DFT (PBEsol) run on rhombohedral BeZn4SSe4 (R3m) finished: bulk modulus K = 70 GPa